Simulation summary

## Cr4V16AsTe15 (Pm, #6)
r²SCAN results
bulk modulus K: 48 GPa

## InCrCl6 (C2, #5)
r²SCAN+rVV10 results
bulk modulus K: 20 GPa

## CuAu2AlTe4 (I-42m, #121)
r²SCAN+rVV10 results
bulk modulus K: 62 GPa

## Ba2ZnGe (R3m, #160)
PBEsol results
bulk modulus K: 21 GPa

## spinel Er2CdS4
r²SCAN results
bulk modulus K: 71 GPa

## LiAgGa2S4 (I-4, #82)
r²SCAN+rVV10 results
bulk modulus K: 59 GPa

## Hf2Ti3Cu2 (R3m, #160)
r²SCAN results
bulk modulus K: 124 GPa

## K3Lu(PO4)2 (potassium lutetium double phosphate) (P21/m, #11)
r²SCAN results
bulk modulus K: 61 GPa